Calculations on MgHfO3 [R3c] with Boltzmann equation in r2SCAN yield a relative coherence contribution to the lattice thermal conductivity at 600 K (BTE, r2SCAN) of 9.00 %, a lattice thermal conductivity anisotropy ratio κ_max/κ_min at 600 K (BTE, r2SCAN) of 1.16, a lattice thermal conductivity along the least conductive direction at 600 K (BTE, r2SCAN) of 5.16 W/m-K, a ⟨Γ/ω⟩ (phonon BTE, r2SCAN, 600 K) of 3.20 % and an avg. lattice thermal conductivity (LTC) at 600 K with the r2SCAN meta-GGA of 5.43 W/m-K.